At the r2SCAN with HSE06 band edges level, a Si-on-N antisite (Si(N)) in YSi3N5 in P2_12_12_1, No. 19 (site 4a at 0.18 0.7 0.7) (remark: further charges may be stable) shows a transition level above valence band (+3/+2) of 1.24 eV, a transition level below conduction band (+3/+2) of 3.91 eV, a transition level above valence band (+2/+1) of 1.70 eV, a transition level below conduction band (+2/+1) of 3.44 eV, a transition level above valence band (+1/-1) of 2.86 eV and a transition level below conduction band (+1/-1) of 2.29 eV.
According to DD-RSH-CAM, the Pt interstitial (Pt(i)) in β-silicon nitride (remark: further charges may be stable) has a transition level above valence band (0/-2) of 5.07 eV and a transition level below conduction band (0/-2) of 1.85 eV.